DFT results

1. Tl2CN2 (space group No. 2): r2SCAN+rVV10 hole DOS mass mdh 1.6 m0, hole effective density of states (Nv) at 300 K 4.9e+19 per cm³, VB1–VB2 splitting 0.15 eV
2. Zr2Se3S (space group No. 31): r2SCAN+rVV10 hole DOS mass mdh 0.87 m0, hole effective density of states (Nv) at 300 K 2e+19 per cm³, VB1–VB2 splitting 0.00 eV